DFT results

| formula | space group | case | method | remark | result | measured |
|---|---|---|---|---|---|---|
| β-cuprous mercuric iodide | - | - | r²SCAN+rVV10 | - | energy above the hull (EAH) 5 meV/atom; E_coh per atom 2.36 eV per atom; D_calc 6.18 g/cm^3; formation energy E_f calculated with spin–orbit coupling (SOC) -0.239 eV per atom | density = 6.009 g/cm³ |
| niobium chromium carbide (Nb₂Cr₂C₃) | R-3m | (0001) slab | r²SCAN | - | non-dissociative H₂O adsorption energy with the r2SCAN functional -0.40 eV | - |
| BiCuS₂ (001) (Pnma)/In₄Se₃ (010) (Pnnm) interface | - | - | r²SCAN+rVV10 with HSE06 band edges | - | valence band offset of the film with respect to the substrate -0.83 eV | - |
| C₈H₁₂Cl₆N₄O₂Re | P2₁/c | - | r²SCAN+rVV10 | - | rhenium 5d occupation number per atom 4.9; rhenium 5d band centre (filled states only, valence band top at zero) -2.92 eV; carbon 2p occupation number per atom 2.3; carbon 2p band centre (filled states only, valence band top at zero) -6.25 eV; oxygen 2p occupation number per atom 5.0; oxygen 2p band centre (filled states only, valence band top at zero) -5.00 eV | - |
| strontium zirconium oxide (Sr₄Zr₄O₁₁) | Pm | - | r²SCAN | may be too low, without LO-TO splitting | frequency of the highest phonon mode 779 cm^-1 | - |
| barium calcium titanium oxide (Ba₄CaTi₅O₁₅) | P4/mmm | - | r²SCAN shifted to the HSE06 gap | - | n(E ⊥ c) at 589 nm 2.39; n_c(589 nm) 2.40 | - |
| Ca₂Ta₂O₇ (110) (Fd-3m) on top of SrBi₂O₄ (100) (C2/m) | - | - | r²SCAN+rVV10 | - | ideal work of separation (W_sep) 0.54 J/m2; shortest interfacial contact distance 1.96 angstrom; dipole-induced potential shift at the interface 1.56 eV | - |
| yttrium magnesium platinum oxide (Y₂MgPtO₆) | P2₁/c | holes in the valence band | r²SCAN + SOC | - | S (900 K, doping 1e+18 cm⁻³) 773 μV/K; S (900 K, doping 1e+19 cm⁻³) 575 μV/K; S (900 K, doping 1e+20 cm⁻³) 378 μV/K; S (900 K, doping 1e+21 cm⁻³) 186 μV/K | - |
| Li2B3O4N | Cmc21 | - | the RPA on formation and cohesion (on r²SCAN's orbitals) | - | energy of formation from the elements within the RPA -2.28 eV per atom; cohesive energy in the random-phase approximation 5.71 eV per atom | - |
| intermetallic Sc₃Cu₂ | P4/mbm | - | r²SCAN | - | λ at the reflectance dip 440 nm; minimum reflectance of the dip 33 % | - |
| CuZnS2 | P-4m2 | - | r²SCAN | - | interband ε_2 at 0.5 eV 28; interband ε_2 at 0.75 eV 15; interband ε_2 at 1 eV 6.2; interband ε_2 at 1.25 eV 2.4; interband ε_2 at 1.5 eV 0.88; interband ε_2 at 2 eV 0.86 | - |
| triclinic CaGe₂O₅ | - | Tb substituting for Ca, defect formation energy minimized over growth conditions | r²SCAN with HSE06 band edges | further charges may be stable | E_form (E_F at midgap) -0.62 eV | - |
| intermetallic BaSr₈In₂ | C2/m | - | r²SCAN | metallic, and in good metals electrons carry most of the heat | Pugh's ratio B/G 1.79; longitudinal wave velocity 2.75 km s⁻¹; S-wave velocity V_S 1.55 km s⁻¹; average elastic wave velocity v_m 1.73 km s⁻¹; Debye temperature 141 K; glass limit of κ_lat 0.24 W m-1 K-1 | - |
| intermetallic HfTi₂ | P6/mmm | double counting: fixed, bands: pbesol, kelvin: 600 | PBEsol+DMFT at 600 K with a fixed double counting, paramagnetic | - | DMFT gap in the paramagnetic phase 0.0 eV; mass enhancement m*/m from DFT+DMFT 1.19; linear specific-heat coefficient γ (DMFT, per f.u.) 7.5 mJ/(mol K²); maximum persistent local magnetic moment along one axis in the paramagnetic state (DMFT) 0.15 Bohr magnetons; maximum root-mean-square z component of the instantaneous local moment in DMFT 1.67 Bohr magnetons | - |
| Y₄SeS₅ | Immm | - | r²SCAN+rVV10 | - | energy offset between the first and second valence bands 0.25 eV | - |
| intermetallic La₄PtAu₃ | Pmm2 | (010) slab, top layer La₂Au₂, then La₂PtAu and, on the other side, top layer La₂PtAu, then La₂Au₂ | r²SCAN | - | average surface energy 0.97 J/m2; mean direction-averaged surface stress (tensile positive) 1.0 N/m | - |
| TaN (tantalum mononitride) | P6₃/mmc | - | GGA-PBEsol | - | incompressibility 364 GPa | TaN (phase not stated): bulk modulus = 288 GPa |
| calcium nickel oxide (CaNi₄O₈) | R-3m | - | r²SCAN+U and HSE06 | - | low-frequency dielectric constant 10.0 | - |
| silver ruthenium fluoride (AgRuF₅) | C2/c | - | HSE | - | ε_∞ 2.81; index of refraction (n) 1.68; refractive index anisotropy (Δn) 0.118; R (below E_g) 0.064; electronic part of the polarisability (α_el) 10.1 Å³ per formula unit | - |
| SrB₂Br₈ | C2/c | - | r²SCAN+rVV10 | - | B quadrupolar coupling constant C_Q (absolute value) 0.638 MHz; position of the highest-frequency peak in the boron NQR spectrum 0.339 MHz | - |
| silver copper fluoride (AgCu₂F₆) | P2₁/c | - | r²SCAN | - | elastic stiffness constant C11 85.7 GPa; elastic stiffness constant C12 64.6 GPa; elastic stiffness constant C13 60.1 GPa; elastic stiffness constant C22 87.7 GPa; elastic stiffness constant C23 56.8 GPa; elastic stiffness constant C33 84.3 GPa | - |
| GaP (100) (F-43m) on top of SrTiN₂ (001) (P4/nmm) | - | - | r²SCAN+rVV10 | - | ideal work of separation (W_sep) 1.39 J/m2; shortest interfacial contact distance 1.95 angstrom; dipole-induced potential shift at the interface 2.71 eV | - |
| TiO2(B) | C2/m | - | r²SCAN | - | incompressibility 199 GPa | TiO2 (rutile, P42/mnm): bulk modulus = 222 GPa (K' fixed at 4, high-pressure X-ray diffraction) |
| C₂₂H₂₀N₂O₁₈U₂ | P-1 | - | r²SCAN+rVV10 | - | average QTAIM charge of N -1.35 e; average QTAIM charge of H 0.21 e; average QTAIM charge of U 3.08 e; average QTAIM charge of C 0.61 e; average QTAIM charge of O -1.18 e | - |